Computed values

[r²SCAN shifted to the HSE06 gap] BaTcO4 [I41/a]: ordinary-ray index of refraction at a wavelength of 589 nm = 1.77, refractive index at 589 nm for light polarized along c = 2.00
[r²SCAN+rVV10 shifted to the HSE06 gap] ZrGeSe3S [Cmc2_1]: n (E ∥ a, λ = 589 nm) = 3.77, n (E ∥ b, λ = 589 nm) = 3.04, refractive index at 589 nm for light polarized along c = 3.49